Al2O3 (Pnnm), at 8 gigapascals / DFT-PBEsol (remark: doubtful) / orientationally averaged effective hole mass (harmonic average) 2.308 m_e
Li2PbWO6 (P4/m) / DFT-PBEsol (remark: doubtful: the gap is so narrow that the bands may be inverted) / orientationally averaged effective hole mass (harmonic average) 1.704 m_e
Sr2ZnN2 (I4/mmm), (001)-plane biaxial strain: +1.5% / RPBE (remark: doubtful) / orientationally averaged effective hole mass (harmonic average) 0.837 m_e
CuScO2 (P63/mmc), fixed CuInO2 cell / DFT-PBE (remark: doubtful) / orientationally averaged effective hole mass (harmonic average) 7.321 m_e
MgZn2Te3 (P3m1) / DFT-PBEsol / orientationally averaged effective hole mass (harmonic average) 0.227 m_e / Hill shear modulus 18.25 GPa / polycrystalline Young's modulus (Hill) 48.21 GPa / elastic stiffness c11 73.50 GPa / elastic stiffness c12 31.49 GPa
rock-salt CsF (Fm-3m) / GLLB-SC / orientationally averaged effective hole mass (harmonic average) 1.965 m_e
CsNa3F4 (Pm-3m) / DFT-PBE (remark: doubtful) / orientationally averaged effective hole mass (harmonic average) 1.103 m_e
InAl2P2As (I-4m2), fixed GaAl2P2As cell / SCAN / orientationally averaged effective hole mass (harmonic average) 0.293 m_e
B2PSb (R3m) / PBE+D3(BJ) / orientationally averaged effective hole mass (harmonic average) 0.260 m_e
zinc-blende BP (F-43m), (111)-plane biaxial strain: -4.5% / DFT-PBEsol / orientationally averaged effective hole mass (harmonic average) 0.281 m_e / strain energy Es 75.12 meV per atom / mean in-plane stress σ∥ (positive = tensile) -24.54 GPa
ordered InTe0.5Se0.5, free-standing 2D crystal / SCAN / orientationally averaged effective hole mass (harmonic average) 0.771 m_e
Ag2CO3 (C2/m), fixed Na2CO3 cell / DFT-PBE / orientationally averaged effective hole mass (harmonic average) 1.732 m_e
Ga2AlBN4 (Pm) / DFT (LDA) / orientationally averaged effective hole mass (harmonic average) 0.622 m_e
otavite (CdCO3) (R-3c) / GLLB-SC / orientationally averaged effective hole mass (harmonic average) 1.651 m_e
Ni3SO6 (R3) / DFT-PBEsol (remark: not the ground state; doubtful) / orientationally averaged effective hole mass (harmonic average) 3.557 m_e
Al3P2Sb (I-4m2) / WC (remark: doubtful) / orientationally averaged effective hole mass (harmonic average) 0.272 m_e
ordered Sc0.5In0.5N (P4/mmm), at 3 gigapascals / DFT (LDA) (remark: doubtful) / orientationally averaged effective hole mass (harmonic average) 0.495 m_e
Li2PbTiO4 (I-4m2), at 4 gigapascals / DFT-PBE (remark: doubtful: the gap is so narrow that the bands may be inverted) / orientationally averaged effective hole mass (harmonic average) 0.691 m_e
6H-SiC, uniaxial [0001] strain of +3%, laterally clamped / GFN1-xTB (tight binding) / orientationally averaged effective hole mass (harmonic average) 0.989 m_e / strain energy Es 13.60 meV per atom / uniaxial tensile stress (negative in compression) 12.56 GPa; vs observed: unstrained SiC (6H, P63mc): hole mass 1 m_e (single overall value)
AlBPSb (P3m1) / DFT-PBE / orientationally averaged effective hole mass (harmonic average) 0.282 m_e
ordered Cd0.5Zn0.5Te (P-4m2), [001] axis strained uniaxially by -0.8% / DFT-PBEsol / orientationally averaged effective hole mass (harmonic average) 0.164 m_e / strain energy Es 0.211 meV per atom / uniaxial tensile stress (negative in compression) -0.258 GPa
ZnS (P63mc), (11-20)-plane biaxial strain: +1.6% / vdW-DF-C09 / orientationally averaged effective hole mass (harmonic average) 0.524 m_e; vs observed: unstrained ZnS (phase not stated): hole mass 0.59 m_e
rhombohedral BaTiO3 (R3m), -1.5% uniaxial strain along [0001] / DFT-PBEsol / orientationally averaged effective hole mass (harmonic average) 1.229 m_e / strain energy Es 2.431 meV per atom / uniaxial tensile stress (negative in compression) -3.878 GPa
ordered AlAs0.2Sb0.8 (Cm) / DFT (r2SCAN) / orientationally averaged effective hole mass (harmonic average) 0.222 m_e
CdTe, +1.5% equibiaxial strain in (001), other strain components zero / mBJ / orientationally averaged effective hole mass (harmonic average) 0.300 m_e; vs observed: unstrained CdTe (F-43m): hole mass 0.72 m_e
TiSi3O8 (Cmmm), on the lattice of SnSi3O8 / DFT-PBEsol / orientationally averaged effective hole mass (harmonic average) 1.509 m_e
cotunnite-type CaH2, -2.4% equibiaxial strain in (010), other strain components zero / DFT-PBE (remark: doubtful) / orientationally averaged effective hole mass (harmonic average) 2.582 m_e
GeHfO3 (Amm2) / DFT-PBE / orientationally averaged effective hole mass (harmonic average) 0.848 m_e
KS3Br (R3m) / DFT-PBE (remark: doubtful) / orientationally averaged effective hole mass (harmonic average) 3.271 m_e
BaCaTi2O6 (I-42m) / DFT (r2SCAN) (remark: doubtful) / orientationally averaged effective hole mass (harmonic average) 1.298 m_e
ordered GaP0.5As0.5 (Cm), [001] axis strained uniaxially by -0.8% / GLLB-SC / orientationally averaged effective hole mass (harmonic average) 0.225 m_e
MgCd4HgSe4S2 (Cm) / AM05 / orientationally averaged effective hole mass (harmonic average) 0.255 m_e / ΔE_mix vs. Cm MgCd4HgSe6 and Cm MgCd4HgS6 8.911 meV per atom